- LaMgNiSn2 [P4/nmm], (001) surface, terminated by a half-occupied layer of Sn over La: r2SCAN meta-GGA work function 4.08 eV